DFT results

Task: estimate the r²SCAN+rVV10 result for orthorhombic Hg2GeO4 in No. 70.
Answer: vibrational entropy S_vib at T = 50 K 30.1 J/(mol K), vibrational entropy S_vib at T = 100 K 73.5 J/(mol K), vibrational entropy S_vib at T = 200 K 142.1 J/(mol K), vibrational entropy S_vib at T = 298 K 193.2 J/(mol K), vibrational entropy S_vib at T = 600 K 299.6 J/(mol K) and vibrational entropy S_vib at T = 1000 K 385.0 J/(mol K)

Q: What does r²SCAN+rVV10 give for triclinic vanadium(V) chloride (VCl5) in No. 2?
A: The vibrational entropy S_vib at T = 50 K is 29.4 J/(mol K), the vibrational entropy S_vib at T = 100 K is 74.4 J/(mol K), the vibrational entropy S_vib at T = 200 K is 147.6 J/(mol K), the vibrational entropy S_vib at T = 298 K is 199.2 J/(mol K), the vibrational entropy S_vib at T = 600 K is 298.8 J/(mol K) and the vibrational entropy S_vib at T = 1000 K is 373.8 J/(mol K).